Simulation summary

## WCoGe (Pnma)
vdW-DF3-opt1 results
cell volume V: 157.4 Å³
number of atoms in the cell: 12

## 15R-CSi
Vashishta (force field) results
cell volume V (hexagonal axes, Z = 15): 309.2 Å³

## monoclinic MgS$_{3}$Zn$_{2}$ (Cc, No. 9)
PET-OMat-S (machine-learned potential) results
cell volume V: 507.6 Å³
number of atoms in the cell: 24

## monoclinic Au$_{2}$Ge$_{3}$Pd$_{2}$SiSr$_{2}$ (C2, No. 5)
GAM results
cell volume V: 429.4 Å³
number of formula units Z: 2

## hexagonal AlBaGaH$_{2}$O$_{3}$ (P-62c, No. 190)
SevenNet-0 (machine-learned potential) results
cell volume V: 213.9 Å³
number of atoms in the cell: 16

## PtBr2ClI (C2/m)
r2SCAN+D3(BJ) results
cell volume V: 542.8 Å³
number of formula units Z: 4

## rhombohedral Au$_{6}$Si (R-3m, No. 166)
SevenNet-l3i5 (machine-learned potential) results
cell volume V (hexagonal axes, 21 atoms): 377.7 Å³

## Sr2Sc2O5 (Pnna)
DFT-r2SCAN results
cell volume V (36 atoms): 504.4 Å³

## AuTe2I (Pmma)
r2SCAN+D3 results
cell volume V (Z = 2): 248.1 Å³

## orthorhombic BiSc$_{4}$Sn (Imma, No. 74)
MACE-MPA-0 (machine-learned potential) results
cell volume V: 584.2 Å³
number of atoms in the cell: 24

## monoclinic Cd$_{2}$S$_{3}$TeZn$_{2}$ (Cm, No. 8)
PET-MAD-S 1.6+D3(BJ) (machine-learned potential) results
cell volume V (32 atoms): 771.8 Å³

## tetragonal Gd$_{2}$Si$_{2}$Zn (P4/mbm, No. 127)
DFT-r2SCAN results
cell volume V: 208.1 Å³
number of atoms in the cell: 10